At the r²SCAN+rVV10 level, Tl2CrNpSe4 in P2/m shows an E above hull of 75 meV/atom, a cohesive energy E_c of 3.99 eV atom⁻¹, an electronic DOS g(E_F) of 0.36 per eV per atom, a band-structure Sommerfeld coefficient γ_band of 6.72 mJ/(mol K²), a ρ_calc of 7.92 g/cm3 and a formation energy with SOC of -0.923 eV atom⁻¹.

According to r2SCAN, Co2CrSi in Fm-3m has an E above hull of 0.0 meV/atom, a cohesive energy E_c of 4.72 eV atom⁻¹, an electronic DOS g(E_F) of 0.51 per eV per atom, a band-structure Sommerfeld coefficient γ_band of 4.80 mJ/(mol K²) and a ρ_calc of 7.53 g/cm3.